Computed values

When Ca<sub>6</sub>In<sub>5</sub>Ga (space group Cmmm) is calculated with r²SCAN, the density of states at the Fermi level is 0.42 per eV per atom. We ran r²SCAN on CsZnPO4 (space group Pna21) and found that its distance to the convex hull is 0.0 meV/atom, its cohesive energy (E<sub>coh</sub>) is 4.73 eV per atom and its crystallographic density D<sub>x</sub> is 4.14 g/cm^3.